In3N2 (C2/m) | DFT-LDA | volume of the conventional unit cell (10 atoms) 149.1 Å³
ScTiCoZn (F-43m) | r²SCAN | cell volume V 252.3 Å³ | number of atoms in the cell 16
Cu | r²SCAN | unit cell volume 45.77 Å³ | number of atoms in the cell 4 | volume per atom 11.44 Å³
monoclinic NdYb$_3$S$_6$ (P2$_1$/m, monoclinic) | r2SCAN+rVV10 | conventional cell volume 454.6 Å³ | number of atoms in the cell 20 | volume per atom 22.73 Å³